Computed values

PBE run on Li7Ga2 (space group P-3m1) finished: conventional cell volume (9 atoms) = 146.3 Å³
HSE12+SOC run on KCuH2 (space group I-42d, no. 122) finished: conventional cell volume = 219.5 Å³, number of formula units Z = 4
LDA run on GeSi5N8 (space group I-4, no. 82) finished: conventional cell volume = 270.9 Å³, number of formula units Z = 2
PBEsol run on FeSi-type PdAl finished: conventional cell volume (8 atoms) = 114.1 Å³
PBEsol run on Sr2Zn3Al4Si (space group P-4m2) finished: conventional cell volume (10 atoms) = 199.7 Å³
PBE run on Hg2Ti5O12 (space group C2) finished: conventional cell volume (38 atoms) = 2153 Å³
Stillinger-Weber (force field) run on Zn3HgS3Se (space group Pm, no. 6) finished: conventional cell volume = 175.0 Å³, number of formula units Z = 1
PBE run on MoSTe (space group F-43m, no. 216) finished: conventional cell volume (Z = 16) = 1114 Å³
MACE-MPA-0 (machine-learned potential) run on magnesium metaphosphate (MgP2O6) (space group P42/mnm, no. 136) finished: conventional cell volume = 148.0 Å³, number of formula units Z = 2
AM05 run on AgNi2Cu3 (space group P6/mmm, no. 191) finished: conventional cell volume = 76.23 Å³, number of formula units Z = 1, volume per atom = 12.70 Å³
r2SCAN run on LaLuSe3 (space group Pnma, no. 62) finished: conventional cell volume = 550.1 Å³, number of formula units Z = 4
LDA run on β-gallium oxide finished: conventional cell volume (Z = 4) = 205.5 Å³
SOGGA11 run on Ga2AlSbAs2 (space group Cm, no. 8) finished: conventional cell volume (Z = 2) = 297.2 Å³
HSE06 run on NaScSiO4 (space group Pnma, no. 62) finished: conventional cell volume = 327.3 Å³, number of atoms in the cell = 28, volume per atom = 11.69 Å³
r2SCAN run on HfCrFeAl (space group F-43m, no. 216) finished: conventional cell volume (Z = 4) = 234.2 Å³
rVV10 run on uranyl fluoride (UO2F2) (space group R-3m, no. 166) finished: conventional cell volume (hexagonal axes) = 233.6 Å³, number of formula units Z = 3
PBEsol run on Zn4SnSe5 (space group I4/mmm) finished: conventional cell volume = 399.4 Å³, number of formula units Z = 2, volume per atom = 19.97 Å³
MACE-MPA-0 (machine-learned potential) run on BaSb2As2O11 (space group R-3m, no. 166) finished: conventional cell volume (hexagonal axes) = 785.7 Å³, number of atoms in the cell = 48
SevenNet-0 (machine-learned potential) run on silver phosphate (Ag3PO4) (space group I-42m, no. 121) finished: conventional cell volume (Z = 2) = 239.4 Å³
r²SCAN+rVV10 run on palladium phosphide sulfide (PdPS) (space group Pbcn, no. 60) finished: conventional cell volume = 434.6 Å³, number of atoms in the cell = 24
r2SCAN run on TaNb6Bi (space group Pm-3) finished: conventional cell volume (Z = 1) = 150.6 Å³
PBE+D3(BJ) run on WMo3S5Se3 (space group Cm, no. 8) finished: conventional cell volume = 437.2 Å³, number of formula units Z = 2
r2SCAN run on CeB2C (space group R-3m, no. 166) finished: conventional cell volume (hexagonal axes) = 428.8 Å³, number of atoms in the cell = 36
r2SCAN run on barium cadmium niobate (Ba3CdNb2O9) (space group P-3m1, no. 164) finished: conventional cell volume (15 atoms) = 218.6 Å³